KNaSb2Se4 (P2/c) was studied in r²SCAN+rVV10, where its unit cell volume (16 atoms) equals 468.0 Å³.

Within r2SCAN, lithium tantalum niobium nitride (LiTaNb2N4) (Pbcn) is found to have a unit cell volume of 323.8 Å³ and a number of atoms in the cell of 32.

Within r²SCAN+rVV10, ScAsS4 (P-1) is found to have a unit-cell volume of 273.2 Å³, a number of formula units Z of 2 and a volume per atom of 22.77 Å³.

the Ni-Ru-Al compound NiRu3Al3 (Cm) was studied in PBEsol, where its cell volume (14 atoms) equals 181.6 Å³.

wurtzite indium antimonide was studied in SCAN, where its volume of the unit cell equals 138.8 Å³ and its number of formula units Z equals 2.

yttrium nickel germanide (Y2NiGe6) (Amm2) was studied in PET-OMat-S (machine-learned potential), where its cell volume V (Z = 2) equals 350.3 Å³.

the Sr-Pd-Pt-Al compound Sr2PdPt5Al4 (Cmmm) was studied in HSE06, where its unit cell volume (Z = 2) equals 438.0 Å³.

the Ag-Cu-Ni-Sn compound Ag4CuNiSn2 (Pm) was studied in MACE-MPA-0 (machine-learned potential), where its unit cell volume (8 atoms) equals 139.9 Å³.